Calculated properties

With r²SCAN, we obtain for orthorhombic SrBi₃CuS₆ [Pmc2₁] (temp. 300 K) a median phonon group velocity (heat-carrying modes, minimum-κ direction) of 1.4 km/s and a median relaxation time τ of the heat carriers in the most thermally resistive direction of 21 ps. Calculations on W at the Ta position in monoclinic LaTa₃O₉ [C2/m] (Wyckoff site 4i, x = 0.25, y = 0, z = 0.73) with DD-RSH-CAM (remark: further charges may be stable) yield a (0/+) charge transition level above the VBM of 3.80 eV, a (0/+) charge transition level below the CBM of 1.13 eV and a (−/0) charge transition level above the VBM of 4.85 eV. Calculations on Ba8Y4CuW3O24 [I4/mmm] with r²SCAN yield a Cu spin moment magnitude (with SOC) of 0.67 Bohr magnetons. Calculations on monoclinic Na₃PtO₄ [P2/c] with r²SCAN yield a m_h* (8° from c) of 0.92 m_0, a hole eff. mass (b direction) of 3.3 m_0 and a valence-band hole effective mass at an angle of 8° to the reciprocal axis a* of 5.0 m_0. Calculations on a GaN (100) [F-43m]/CuInO₂ (01-12) [R-3m] junction with r2SCAN+rVV10 with HSE06 band edges yield a VBO (GaN − CuInO₂) of 0.06 eV and a CBO (GaN − CuInO₂) of 1.38 eV. With r²SCAN, we obtain for orthorhombic Ti₃CuC [Cmcm] a maximum ρλ over the transport axes of 27.9 ×10⁻¹⁶ Ω m². With r2SCAN+rVV10, we obtain for CuTiSbS4 [P4122] a magnetic moment per atom of 0.00 μ_B/atom. With r²SCAN, we obtain for trigonal Cu₂Mg₁₁S₁₂ [P-3m1] a clamped-ion permittivity ε_∞ computed with the r2SCAN functional of 5.29.